Compound, Symmetry, Case, Functional, Remark, Result
MnZnSnO4, Imma, "indium atom occupying a tin lattice site (In_Sn), substituted fraction x = 1/4", DFT-PBEsol, -, average DOS within approximately ±0.4 eV of the Fermi level 0.204 states/eV per atom; net magnetic moment of the simulation cell (spin only) 0.014 μ_B; maximum site-projected spin moment 3.902 μ_B
WAl4, P1, "iron atom occupying an aluminum lattice site (Fe_Al) (site 5 of 7), substituted fraction x = 1/24", DFT-PBEsol, -, average DOS within approximately ±0.4 eV of the Fermi level 0.389 states/eV per atom; spin polarization P close to the Fermi level -4.14 %; net magnetic moment of the simulation cell (spin only) 2.746 μ_B; maximum site-projected spin moment 2.256 μ_B
Zr2OsCo, R-3m, (110) plane strained biaxially by -1.5%, DFT-r2SCAN, not the ground state, average DOS within approximately ±0.4 eV of the Fermi level 0.510 states/eV per atom; maximum site-projected spin moment 1.574 μ_B; elastic strain energy 7.168 meV/atom; mean in-plane normal stress in the tension-positive convention -4.598 GPa
D022 niobium trialuminide, I4/mmm, -, r2SCAN-L, -, average DOS within approximately ±0.4 eV of the Fermi level 0.169 states/eV per atom
Rh5NiIn6, P2/m, "neutral nickel-on-indium antisite defect (Ni_In) (next to 6 In, 2 Ni and 6 Rh), 24-site supercell", DFT-HSE06, -, average DOS within approximately ±0.4 eV of the Fermi level 0.332 states/eV per atom
Zr4Zn3AgIn4, Imm2, -, DFT-r2SCAN, -, average DOS within approximately ±0.4 eV of the Fermi level 0.413 states/eV per atom; frequency of the highest optical mode at Γ in the computed cell 219.5 cm⁻¹
TiMoSi2C4, P3m1, -, r2SCAN+D3(BJ)-ATM, -, average DOS within approximately ±0.4 eV of the Fermi level 0.322 states/eV per atom
Ag4Si2TeSe5, Cm, -, DFT-PBEsol, -, average DOS within approximately ±0.4 eV of the Fermi level 0.116 states/eV per atom; mixing enthalpy with respect to Imm2 Ag2SiTe3 and Imm2 Ag2SiSe3 -6.380 meV/atom
C8H24Cl2AgN4O8, P-1, -, r2SCAN+rVV10, -, average DOS within approximately ±0.4 eV of the Fermi level 0.060 states/eV per atom
CaAuAl, Pnma, "neutral aluminum-on-calcium antisite defect (Al_Ca), 24-site supercell", DFT-r2SCAN, -, average DOS within approximately ±0.4 eV of the Fermi level 0.406 states/eV per atom
Zr6AlGa2N3, C2/m, -, DFT-PBEsol, -, average DOS within approximately ±0.4 eV of the Fermi level 0.369 states/eV per atom; GH 82.34 GPa; Young's modulus (Voigt–Reuss–Hill average) 208.9 GPa; frequency of the highest optical mode at Γ in the computed cell 528.5 cm⁻¹; mixing enthalpy with respect to R-3m Zr2GaN and R-3m Zr2AlN 3.349 meV/atom; isotropic Poisson ratio (VRH) 0.268
AuGa, Pnma, -, AM05, -, average DOS within approximately ±0.4 eV of the Fermi level 0.259 states/eV per atom
Ca2Au3InAl4, P-4m2, -, DFT-HSE06, -, average DOS within approximately ±0.4 eV of the Fermi level 0.356 states/eV per atom
SrCaNi8Sn4, I422, "+2.4% (110) biaxial strain, out-of-plane dimension fixed", DFT-PBEsol, -, average DOS within approximately ±0.4 eV of the Fermi level 0.776 states/eV per atom; elastic strain energy 14.35 meV/atom; mean in-plane normal stress in the tension-positive convention 5.667 GPa
Sr5BiAs2, I4/mcm, "neutral vacancy on the strontium sublattice (V_Sr) (3-fold site), 32-site supercell", optB88-vdW, -, average DOS within approximately ±0.4 eV of the Fermi level 0.249 states/eV per atom
Ta3NbPt4Si4, Pm, -, DFT-r2SCAN, -, average DOS within approximately ±0.4 eV of the Fermi level 0.493 states/eV per atom; mixing enthalpy with respect to Pnma NbPtSi and Pnma TaPtSi -1.368 meV/atom